Cd1 Cu2 Ge1 S3 Te1 (Cm)
functional: DFT (r2SCAN)
formation energy: -0.42 eV per atom

C1 Ge1 V2 (P6₃/mmc)
functional: DFT-PBEsol
formation energy: -0.59 eV per atom

BIBO (BiB₃O₆)
functional: vdW-DF3-opt2
formation energy: -2.28 eV per atom

Fr1 O8 Se2 Sm1 (P3̄)
functional: DFT (r2SCAN)
formation energy: -1.67 eV per atom